Ba3CoN3 (space group P63/m); r2SCAN; K/G 1.87; longitudinal speed of sound 3.36 km s⁻¹; sound velocity v_T (shear mode) 1.88 km s⁻¹; mean sound velocity v_m 2.09 km s⁻¹; T_Debye 220 K; minimum lattice thermal conductivity κ_min 0.49 W/m-K
Ag1 Al1 Hg2 S4 (space group I-42m, No. 121); r2SCAN; K/G 3.75; longitudinal speed of sound 3.83 km s⁻¹; sound velocity v_T (shear mode) 1.70 km s⁻¹; mean sound velocity v_m 1.92 km s⁻¹; T_Debye 199 K; minimum lattice thermal conductivity κ_min 0.49 W/m-K
Al1 Ga1 Mg1 Se3 Te1 (space group P1, No. 1); r2SCAN+rVV10; K/G 1.90; longitudinal speed of sound 3.89 km s⁻¹; sound velocity v_T (shear mode) 2.16 km s⁻¹; mean sound velocity v_m 2.41 km s⁻¹; T_Debye 240 K; minimum lattice thermal conductivity κ_min 0.51 W/m-K
BaSr3Pd (space group I4mm); r2SCAN+rVV10 (remark: metallic, and in good metals electrons carry most of the heat); K/G 1.53; longitudinal speed of sound 2.80 km s⁻¹; sound velocity v_T (shear mode) 1.65 km s⁻¹; mean sound velocity v_m 1.83 km s⁻¹; T_Debye 151 K; minimum lattice thermal conductivity κ_min 0.26 W/m-K
Ca1 N2 Nb1 (space group R-3m, No. 166); r2SCAN (remark: metallic, and in good metals electrons carry most of the heat); K/G 1.40; longitudinal speed of sound 8.53 km s⁻¹; sound velocity v_T (shear mode) 5.16 km s⁻¹; mean sound velocity v_m 5.71 km s⁻¹; T_Debye 740 K; minimum lattice thermal conductivity κ_min 2.0 W/m-K
Mn2FeInN (space group P4/mmm); r2SCAN (remark: metallic, and in good metals electrons carry most of the heat); K/G 1.73; longitudinal speed of sound 5.34 km s⁻¹; sound velocity v_T (shear mode) 3.05 km s⁻¹; mean sound velocity v_m 3.39 km s⁻¹; T_Debye 429 K; minimum lattice thermal conductivity κ_min 1.2 W/m-K
Pd3Cu2Au3 (space group Immm); r2SCAN (remark: metallic, and in good metals electrons carry most of the heat); K/G 3.35; longitudinal speed of sound 4.05 km s⁻¹; sound velocity v_T (shear mode) 1.87 km s⁻¹; mean sound velocity v_m 2.11 km s⁻¹; T_Debye 254 K; minimum lattice thermal conductivity κ_min 0.71 W/m-K
La2(SeO3)3 (space group Pnma); r2SCAN; K/G 2.33; longitudinal speed of sound 4.37 km s⁻¹; sound velocity v_T (shear mode) 2.29 km s⁻¹; mean sound velocity v_m 2.56 km s⁻¹; T_Debye 306 K; minimum lattice thermal conductivity κ_min 0.80 W/m-K
SrNi6Ge4 (space group P-6m2); r2SCAN (remark: metallic, and in good metals electrons carry most of the heat); K/G 2.56; longitudinal speed of sound 5.26 km s⁻¹; sound velocity v_T (shear mode) 2.67 km s⁻¹; mean sound velocity v_m 2.99 km s⁻¹; T_Debye 370 K; minimum lattice thermal conductivity κ_min 1.0 W/m-K
Ba2 O6 Ru1 Y1 (space group Fm-3m, No. 225); r2SCAN; K/G 1.78; longitudinal speed of sound 6.38 km s⁻¹; sound velocity v_T (shear mode) 3.61 km s⁻¹; mean sound velocity v_m 4.02 km s⁻¹; T_Debye 490 K; minimum lattice thermal conductivity κ_min 1.3 W/m-K
C7H6BrN3O (space group P-1, No. 2); r2SCAN+rVV10; K/G 2.42; longitudinal speed of sound 3.53 km s⁻¹; sound velocity v_T (shear mode) 1.82 km s⁻¹; mean sound velocity v_m 2.04 km s⁻¹; T_Debye 279 K; minimum lattice thermal conductivity κ_min 0.84 W/m-K
Fe1 Mn3 N4 (space group I-42m, No. 121); r2SCAN (remark: metallic, and in good metals electrons carry most of the heat); K/G 2.96; longitudinal speed of sound 6.55 km s⁻¹; sound velocity v_T (shear mode) 3.16 km s⁻¹; mean sound velocity v_m 3.55 km s⁻¹; T_Debye 475 K; minimum lattice thermal conductivity κ_min 1.4 W/m-K
K1 Mo1 O5 Sb1 (space group P2_1/c, No. 14); r2SCAN; K/G 1.73; longitudinal speed of sound 3.54 km s⁻¹; sound velocity v_T (shear mode) 2.03 km s⁻¹; mean sound velocity v_m 2.25 km s⁻¹; T_Debye 257 K; minimum lattice thermal conductivity κ_min 0.62 W/m-K
Ag5 As1 (space group Cmmm, No. 65); r2SCAN (remark: metallic, and in good metals electrons carry most of the heat); K/G 3.99; longitudinal speed of sound 3.70 km s⁻¹; sound velocity v_T (shear mode) 1.60 km s⁻¹; mean sound velocity v_m 1.81 km s⁻¹; T_Debye 208 K; minimum lattice thermal conductivity κ_min 0.57 W/m-K
Cu2 S1 Y8 (space group C2/m, No. 12); r2SCAN (remark: metallic, and in good metals electrons carry most of the heat); K/G 2.02; longitudinal speed of sound 4.21 km s⁻¹; sound velocity v_T (shear mode) 2.30 km s⁻¹; mean sound velocity v_m 2.56 km s⁻¹; T_Debye 253 K; minimum lattice thermal conductivity κ_min 0.54 W/m-K
Ba5La3S8 (space group R-3m); r2SCAN+rVV10 (remark: metallic, and in good metals electrons carry most of the heat); K/G 1.80; longitudinal speed of sound 4.66 km s⁻¹; sound velocity v_T (shear mode) 2.63 km s⁻¹; mean sound velocity v_m 2.93 km s⁻¹; T_Debye 283 K; minimum lattice thermal conductivity κ_min 0.58 W/m-K